Al1 B1 Cu1 Li1 S4 in Pc / r²SCAN / volume of the conventional unit cell 268.0 Å³ / number of formula units Z 2 / volume per atom 16.75 Å³
Cd2 Hf7 O16 in R-3 / r²SCAN / volume of the conventional unit cell (hexagonal axes, Z = 3) 905.5 Å³
molybdic oxide in Pc / r²SCAN / volume of the conventional unit cell (40 atoms) 584.0 Å³
PtPd3Si4 in Pm / PET-MAD-S 1.6 (machine-learned potential) / volume of the conventional unit cell 118.6 Å³ / number of formula units Z 1